Computed values

CaRu2GeP [I4mm] by PBEsol+DMFT -> linear specific heat coefficient γ 6.945 mJ/(mol K²)
Mn5Si [Cmmm] by r2SCAN meta-GGA -> formation energy relative to the convex hull 44 meV per atom, cohesive energy 3.61 eV/atom, N(E_F) 0.51 per eV per atom, unrenormalised electronic heat capacity coefficient 7.20 mJ/(mol K²), density ρ 6.35 g/cm3